Simulation summary

Calculations on Be1 S3 Te1 Zn3 (P3m1) with r²SCAN (remark: without LO-TO splitting) yield a highest optical phonon frequency at Γ of 578 1/cm.
With r²SCAN, we obtain for Sr2MgNi4Sn3 (P-4m2) an optical reflectivity R at 450 nm of 46 %, an optical reflectivity R at 550 nm of 54 %, an optical reflectivity R at 633 nm of 57 % and an optical reflectivity R at 650 nm of 59 %.
With r²SCAN, we obtain for Rh3 Sc2 Zr1 (P4/mmm) a compression modulus of 142 GPa.
With r2SCAN+U+rVV10, we obtain for Br3 I1 V2 (C2/m) an average Bader volume of V of 12.4 Å3, an average Bader volume of I of 39.8 Å3 and an average Bader volume of Br of 34.0 Å3.
Calculations on C1 Cl1 La1 N2 (P2_1/m) with HSE06 yield a computed E_gap of 4.7 eV.
With r2SCAN+rVV10 with HSE06 band edges, we obtain for Pmc21 AlGaN2(010) [wurtzite (10-10)] on Pnma SrIn2O4(101), fit 2 a VBO (AlGaN2 − SrIn2O4) of 1.51 eV and a CBO (AlGaN2 − SrIn2O4) of 2.41 eV.
Calculations on Im-3m Nb(100) on top of Pnma Ba3GeO(010) with r2SCAN+rVV10 (remark: this method failed a lab check: work of separation) yield a work of separation of 1.26 J m⁻².
With r2SCAN+rVV10 shifted to the HSE06 gap, we obtain for Er3 Na3 Te8 Th1 (R-3m) (remark: 4f levels left out) a computed absorption threshold measured from the band-gap energy of 0.67 eV, an E_onset (direct absorption, α = 10/μm) of 2.68 eV, a direct absorption coefficient at 589 nm of 0.29 per μm and an ideal PCE at 0.5 μm absorber thickness (direct transitions only) of 13.2 %.